DFT results

CdSrCa3O5 [No. 8]; SevenNet-l3i5 (machine-learned potential); unit cell volume (Z = 2) 295.0 Å³
rock-salt chromium nitride [No. 225]; AM05; unit cell volume (Z = 4) 67.20 Å³; volume per atom 8.400 Å³